First-principles data

Crystal  Space group  Theory  Result
MgZnSi2O6  Cm, #8  GGA-PBEsol  unit cell volume 203.8 Å³; number of formula units Z 2
Cs2NaLuF6  Fm-3m, #225  GGA-PBEsol  unit cell volume 717.2 Å³; number of formula units Z 4; volume per atom 17.93 Å³
NaSrRuSiO6  F-43m, #216  HSE06  unit cell volume (Z = 4) 410.8 Å³; volume per atom 10.27 Å³
K2YGaTe4  I-4, #82  r²SCAN  unit cell volume (Z = 2) 656.8 Å³
K2PdTeSe  Imm2, #44  vdW-DF3-opt2  unit cell volume 291.7 Å³; number of formula units Z 2
Y4Pt3Si  P2_1/m, #11  r²SCAN  unit cell volume (Z = 2) 356.6 Å³
Y2ScInN4  P4/mmm, #123  LDA  unit cell volume 104.1 Å³; number of formula units Z 1; volume per atom 13.01 Å³
CuInBi  P6_3mc, #186  r²SCAN  unit cell volume 143.2 Å³; number of formula units Z 2